With HSE06 with spin–orbit coupling, we obtain for InSbSe₃ (space group No. 36) an intrinsic σ/τ along the a axis at 300 K of 1.8e-05 ×10¹⁸ per Ω m s, an intrinsic σ/τ along the a axis at 600 K of 0.017 ×10¹⁸ per Ω m s, an intrinsic σ/τ along the a axis at 900 K of 0.25 ×10¹⁸ per Ω m s, an undoped electrical conductivity over relaxation time along the b axis at 300 K of 8.4e-06 ×10¹⁸ per Ω m s, an undoped electrical conductivity over relaxation time along the b axis at 600 K of 0.0061 ×10¹⁸ per Ω m s and an undoped electrical conductivity over relaxation time along the b axis at 900 K of 0.070 ×10¹⁸ per Ω m s. With HSE06 with spin–orbit coupling, we obtain for Y2Ti2O5Se2 (space group I4/mmm) an intrinsic σ/τ along the a axis at 600 K of 0.00020 ×10¹⁸ per Ω m s, an intrinsic σ/τ along the a axis at 900 K of 0.012 ×10¹⁸ per Ω m s and an intrinsic σ/τ along c at 900 K of 0.00027 ×10¹⁸ per Ω m s. With HSE06 with spin–orbit coupling, we obtain for ZrNI (space group No. 166) an undoped electrical conductivity over relaxation time at 600 K of 0.00025 ×10¹⁸ per Ω m s and an undoped electrical conductivity over relaxation time at 900 K of 0.013 ×10¹⁸ per Ω m s. Calculations on K₂GeAs₂ (space group No. 72) with HSE06 with spin–orbit coupling yield an intrinsic σ/τ along the a axis at 900 K of 0.00032 ×10¹⁸ per Ω m s, an undoped electrical conductivity over relaxation time along the b axis at 900 K of 0.00030 ×10¹⁸ per Ω m s and an intrinsic σ/τ along c at 900 K of 0.0012 ×10¹⁸ per Ω m s. With r2SCAN with spin–orbit coupling, we obtain for BaCaGe (space group Pnma) (remark: The undoped crystal's own electrons and holes change the coefficient by 10 μV/K or more up to 10¹⁹ per cm³ at 600 K and up to 10²⁰ at 900 K, and the second set's often at heavier doping and lower temperature too. Those values, of which some even have their sign reversed, hang on the gap, and on giving electrons and holes the same relaxation time. r2SCAN usually makes a gap too narrow. HSE06 gives these bands a gap of 0.68 eV) an intrinsic σ/τ along the a axis at 300 K of 0.00013 ×10¹⁸ per Ω m s, an intrinsic σ/τ along the a axis at 600 K of 0.035 ×10¹⁸ per Ω m s, an intrinsic σ/τ along the a axis at 900 K of 0.28 ×10¹⁸ per Ω m s, an undoped electrical conductivity over relaxation time along the b axis at 300 K of 0.00033 ×10¹⁸ per Ω m s, an undoped electrical conductivity over relaxation time along the b axis at 600 K of 0.087 ×10¹⁸ per Ω m s and an undoped electrical conductivity over relaxation time along the b axis at 900 K of 0.70 ×10¹⁸ per Ω m s. With HSE06 with spin–orbit coupling, we obtain for CaPt3O6 (space group Cmmm) an intrinsic σ/τ along the a axis at 600 K of 0.00029 ×10¹⁸ per Ω m s, an intrinsic σ/τ along the a axis at 900 K of 0.010 ×10¹⁸ per Ω m s, an undoped electrical conductivity over relaxation time along the b axis at 600 K of 0.00036 ×10¹⁸ per Ω m s, an undoped electrical conductivity over relaxation time along the b axis at 900 K of 0.014 ×10¹⁸ per Ω m s, an intrinsic σ/τ along c at 600 K of 0.0032 ×10¹⁸ per Ω m s and an intrinsic σ/τ along c at 900 K of 0.14 ×10¹⁸ per Ω m s. With HSE06 with spin–orbit coupling, we obtain for BiTeI (space group No. 156) an undoped electrical conductivity over relaxation time at 300 K of 0.00042 ×10¹⁸ per Ω m s, an undoped electrical conductivity over relaxation time at 600 K of 0.061 ×10¹⁸ per Ω m s and an undoped electrical conductivity over relaxation time at 900 K of 0.43 ×10¹⁸ per Ω m s. With HSE06 with spin–orbit coupling, we obtain for NaBaP (space group No. 189) an undoped electrical conductivity over relaxation time at 900 K of 0.00026 ×10¹⁸ per Ω m s. Calculations on Ba₄VN₄ (space group No. 2) with r2SCAN with spin–orbit coupling (remark: The undoped crystal's own electrons and holes change the coefficient by 10 μV/K or more up to 10¹⁹ per cm³ at 300 K, up to 10²⁰ at 600 K and up to 10²⁰ at 900 K, and the second set's often at heavier doping and lower temperature too. Those values, of which some even have their sign reversed, hang on the gap, and on giving electrons and holes the same relaxation time. r2SCAN usually makes a gap too narrow. HSE06 gives these bands a gap of 0.36 eV) yield an intrinsic conductivity per unit relaxation time (σ/τ) along the best-conducting principal axis at T = 300 K of 0.31 ×10¹⁸ per Ω m s, an intrinsic conductivity per unit relaxation time (σ/τ) along the best-conducting principal axis at T = 600 K of 3.3 ×10¹⁸ per Ω m s, an intrinsic conductivity per unit relaxation time (σ/τ) along the best-conducting principal axis at T = 900 K of 8.1 ×10¹⁸ per Ω m s, a second-largest eigenvalue of the σ/τ tensor at zero doping and 300 K of 0.11 ×10¹⁸ per Ω m s, a second-largest eigenvalue of the σ/τ tensor at zero doping and 600 K of 1.1 ×10¹⁸ per Ω m s and a second-largest eigenvalue of the σ/τ tensor at zero doping and 900 K of 2.7 ×10¹⁸ per Ω m s. Calculations on Zr₂InC MAX phase with r2SCAN with spin–orbit coupling (remark: The undoped crystal's own electrons and holes change the coefficient by 10 μV/K or more up to 10²¹ per cm³ at 300 K, up to 10²¹ at 600 K and up to 10²¹ at 900 K, and the second set's often at heavier doping and lower temperature too. Those values hang on the overlap, and on giving electrons and holes the same relaxation time. r2SCAN can close a real gap. HSE06 gives these bands no gap) yield an undoped electrical conductivity over relaxation time at 300 K of 290 ×10¹⁸ per Ω m s, an undoped electrical conductivity over relaxation time at 600 K of 300 ×10¹⁸ per Ω m s and an undoped electrical conductivity over relaxation time at 900 K of 300 ×10¹⁸ per Ω m s. With r2SCAN with spin–orbit coupling, we obtain for SmTe2 (space group P4/nmm) (remark: The undoped crystal's own electrons and holes change the coefficient by 10 μV/K or more up to 10²⁰ per cm³ at 300 K, up to 10²¹ at 600 K and up to 10²¹ at 900 K, and the second set's often at heavier doping and lower temperature too. Those values hang on the overlap, and on giving electrons and holes the same relaxation time. r2SCAN can close a real gap) an undoped electrical conductivity over relaxation time at 300 K of 440 ×10¹⁸ per Ω m s, an undoped electrical conductivity over relaxation time at 600 K of 440 ×10¹⁸ per Ω m s and an undoped electrical conductivity over relaxation time at 900 K of 440 ×10¹⁸ per Ω m s. With HSE06 with spin–orbit coupling, we obtain for RuSbP (space group No. 31) an intrinsic σ/τ along c at 300 K of 1.2e-05 ×10¹⁸ per Ω m s, an intrinsic σ/τ along c at 600 K of 0.015 ×10¹⁸ per Ω m s and an intrinsic σ/τ along c at 900 K of 0.20 ×10¹⁸ per Ω m s.